DFT results

r2SCAN+U gives LaAcCr2O8 (space group I-4m2) a total magnetic moment per formula unit of 0.00 μB.
WC+SOC gives C1b MnPtSb a total magnetic moment per formula unit of 4.01 μB.
r2SCAN meta-GGA gives LiCrO₂ (lithium chromium oxide) (space group Pnma, no. 62) a total magnetic moment per formula unit of 0.00 μB.
HSE06+D3 predicts that GaAlN₂ (space group P3m1, no. 156) has a total magnetic moment per formula unit of 0.00 μB.
SCAN+rVV10 gives KMnSb (space group P4/nmm, no. 129) (remark: not the ground state) a total magnetic moment per formula unit of 4.63 μB.
LAK gives NaCrSi2O6 (space group C2/c) a total magnetic moment per formula unit of 3.0 μB.
r2SCAN meta-GGA gives CaYH4 (space group P4/mmm) a total magnetic moment per formula unit of 0.00 μB.
HSEsol predicts that CsMgBr₃ (cesium magnesium bromide) (space group P6₃/mmc, no. 194) has a total magnetic moment per formula unit of 0.00 μB.
vdW-DF-cx gives CrIr₂ (space group C2/m, no. 12) a total magnetic moment per formula unit of 0.00 μB.
r2SCAN meta-GGA predicts that Ca₇Sb₃N₂ (space group I4/mmm, no. 139) has a total magnetic moment per formula unit of 0.00 μB.
DFT-LDA gives CoPd5 (space group P-6m2) (remark: another spin order may be lower) a total magnetic moment per formula unit of 3.27 μB.
GGA-PBE gives LaCoSi (space group I4₁md, no. 109) a total magnetic moment per formula unit of 0.00 μB.